Calculated properties

AuPd$_{2}$In (I4/mmm, #139) was studied in DFT (PBEsol), where its lowest ω$_{opt}$(Γ) (< 0 if imaginary) equals 118.8 cm⁻¹, its 300 K lattice-scattering resistivity in the basal plane equals 5.435 μΩ cm, its phonon contribution to the c-axis resistivity at room temperature equals 2.681 μΩ cm, its electron-phonon coupling strength λ equals 0.146 and its electronic MFP λ$_{e}$ (T = 300 K) equals 30.02 nm. Within r2SCAN meta-GGA, AGSe (P3m1, #156) is found to have an average DOS within approximately ±0.2 eV of the Fermi level of 0.165 states/eV per atom and a mean carrier speed at the Fermi energy of 2.292 10⁵ m/s.